Calculations on Mn₅CoPt₂ (I4/mmm, tetragonal) with DFT (PBEsol) (remark: doubtful) yield an energy relative to the composition-weighted average of Co₃Pt and Mn₃Pt in their Pm3̄m forms of -54.76 meV atom⁻¹, a Poisson's ratio (Voigt–Reuss–Hill average) of 0.201, a polycrystalline longitudinal sound velocity of 5.856 km s⁻¹, an aggregate shear-wave velocity VS of 3.582 km s⁻¹ and a θD from the mean sound velocity of 515.6 K.